Calculated properties

With rev-vdW-DF2, we obtain for Sn7ZnO8 (Cm) a unit cell volume (Z = 2) of 546.6 Å³. With r2SCAN meta-GGA, we obtain for hexagonal MnHf6Se2 (P-62m) a unit cell volume of 170.0 Å³, a number of atoms in the cell of 9 and a volume per atom of 18.89 Å³. With r2SCAN meta-GGA, we obtain for monoclinic Zn2CaNa2S4 (C2/m) a unit cell volume of 396.9 Å³ and a number of atoms in the cell of 18. With r2SCAN meta-GGA, we obtain for orthorhombic CoMnB8 (P21212) a unit cell volume (20 atoms) of 144.8 Å³. With HSE06 hybrid DFT, we obtain for orthorhombic V2TaC2 (Immm) a unit cell volume (Z = 2) of 111.8 Å³. With DFT (PBEsol), we obtain for monoclinic ScSr2SbO6 (C2/m) a unit cell volume (20 atoms) of 258.4 Å³ and a volume per atom of 12.92 Å³. With HSE06+D3, we obtain for rhombohedral SnGeSe2 (R3m) a unit cell volume (hexagonal axes) of 299.6 Å³, a number of formula units Z of 3 and a volume per atom of 24.97 Å³. With optPBE-vdW, we obtain for cubic ScLiCs2Cl6 (Fm-3m) a unit cell volume of 1101 Å³ and a number of formula units Z of 4.